{"formula": "KAgO", "sg": "Cmme", "xc": "r2SCAN+rVV10", "net moment per formula unit [μB]": 0.00}
{"formula": "Pt3InAs5", "sg": "P-3", "xc": "r2SCAN+rVV10", "net magnetic moment [μB per formula unit]": 0.00}
{"formula": "CaMgMn4O10", "sg": "Amm2", "xc": "DFT-PBEsol", "remark": "not the ground state", "total spin moment per formula unit [μB]": 11.42}
{"formula": "Ru2Ge", "sg": "P63/mmc", "xc": "DFT-PBEsol", "remark": "another spin order may be lower", "total magnetic moment per formula unit [Bohr magnetons]": 0.77}
{"formula": "Np3BiK4O12", "sg": "C2/m", "xc": "DFT-r2SCAN", "total magnetic moment [μB/formula unit]": 0.00}
{"formula": "GaFeMn6O2", "sg": "Fm-3m", "xc": "DFT-HSE06", "remark": "another spin order may be lower", "magnetic moment [μB per formula unit]": 26.19}
{"formula": "BeCa2P2", "sg": "Pbcm", "xc": "r2SCAN+rVV10", "total spin moment per formula unit [μB]": 0.00}
{"formula": "Ni2Fe3Ta", "sg": "Fmm2", "xc": "DFT-PBEsol", "remark": "another spin order may be lower", "total magnetic moment [μB per formula unit]": 7.17}